DFT results

When CaFeGe<sub>2</sub> (space group P2<sub>1</sub>/m) is calculated with r2SCAN meta-GGA, the heat of formation is -0.33 eV per atom. We ran HSE06 hybrid DFT on Cu<sub>3</sub>Cr<sub>4</sub>(PO<sub>4</sub>)<sub>6</sub> (space group P-1) and found that its calculated minimum direct energy gap is 3.26 eV. When Fe<sub>4</sub>CuZn<sub>5</sub> (space group P4/mmm) is calculated with r2SCAN meta-GGA, the slope of ln(magnetic moment) vs. ln(volume) is 0.70 and the incompressibility K is 134 GPa. We ran r2SCAN meta-GGA on PdBe<sub>4</sub>Al (space group F-43m) and found that its electronic density of states at the Fermi level N(E<sub>F</sub>) is 0.17 per eV per atom. We ran r2SCAN meta-GGA on Y<sub>2</sub>CuAuO<sub>4</sub> (space group P-6m2) and found that its average volume per atom is 15.9 Å3/atom. We ran r2SCAN meta-GGA on Er2Mo2C3 (space group C2/m) and found that its absorption cross section per particle volume (C<sub>abs</sub>/V) for a small sphere immersed in water, 400 to 700 nm is 14 μm²/μm³ and its absorption cross section per particle volume (C<sub>abs</sub>/V) for a small sphere immersed in water, 700 to 1350 nm is 6.2 μm²/μm³. When NdIrIn<sub>2</sub> (space group Cmcm) is calculated with r2SCAN meta-GGA, the ω<sub>p</sub> (E ∥ a) is 4.0 eV, the ħω_p,b is 3.6 eV and the plasma energy along the c axis is 4.3 eV. When low-cristobalite AlPO<sub>4</sub> (space group C222<sub>1</sub>) is calculated with r2SCAN meta-GGA, the maximum electro-optic figure of merit n³r is 1.05 pm/V and the largest electro-optic n³r normalised to the permittivity along the field is 0.27 pm/V.